Within r2SCAN, BHS2 (space group Cc) is found to have a formation energy from the elements of -0.33 eV/atom. MgZrIr2 (space group Fm-3m) was studied in PBEsol, where its ρ_ph(300 K) along the highest-conductivity axis, with SOC equals 11.58 μΩ cm, its anisotropy of the resistivity tensor (largest/smallest eigenvalue) with spin-orbit effects equals 1, its phonon-limited resistivity at 77 K from the Ziman formula, including spin-orbit coupling equals 2.01 μΩ cm, its phonon-limited TCR at 300 K with SOC equals 0.358 % per K, its Drude electron collision time at 300 K with spin-orbit effects included equals 142.9 fs and its plasma frequency (PBEsol+SOC) equals 1.72 eV. Ni3Al2Ge (space group Cmcm) was studied in r2SCAN, where its magnetic moment per atom equals 0.00 μ_B/atom. Within r²SCAN+U, Rb2CrCl2F4 (space group I4/mmm) is found to have a crystallographic density D_x of 3.31 g/cm3 and an E_hull (compound itself excluded from the hull) of 56 meV per atom. Within GW (G0W0 from PBE), half-Heusler TiPtGe (space group F-43m) is found to have a calculated band gap of 1.28 eV. Na2VF4 (space group Cmmm) was studied in r²SCAN+U, where its crystallographic density D_x equals 2.94 g/cm3 and its E_hull (compound itself excluded from the hull) equals 30 meV per atom. Within r²SCAN+U, AgCaCrF6 (space group P-31c) is found to have a crystallographic density D_x of 4.13 g/cm3 and an E_hull (compound itself excluded from the hull) of 39 meV per atom. Within HSE06, Li4BN2(N3) (space group Cmmm) is found to have a calculated smallest direct band-gap energy E_g,dir of 3.25 eV. RbSc5Te8 (space group C2/m) was studied in r²SCAN+rVV10, averaged at 300 K, where its direction-averaged hole mass equals 0.33 m_0. VRuP (space group F-43m) was studied in r2SCAN, where its crystallographic density D_x equals 6.88 g/cm3 and its cohesive energy per atom equals 5.41 eV/atom. Within r2SCAN, ordered LiMg0.5Zn0.5As (space group P-4m2) is found to have a crystallographic density D_x of 3.82 g/cm3, an E_hull (compound itself excluded from the hull) of 17 meV per atom and a cohesive energy per atom of 2.76 eV/atom. Within r2SCAN, fluorite-type PtSn2 is found to have a G-modulus of 28 GPa and an elastic modulus (E) of 78 GPa.